Simulation summary

r2SCAN gives tetragonal Ga5In4 [I4/mmm] an E_form of 0.1 eV per atom. r2SCAN predicts that monoclinic Ga2Co4La3 [C2/m] has an E_form of -0.2 eV per atom. r2SCAN predicts that rhombohedral Li5NCl2 [R-3m] has an E_form of -1.3 eV per atom. r2SCAN+U predicts that orthorhombic CuNaO2 [Cmcm] has an E_form of -1.1 eV per atom.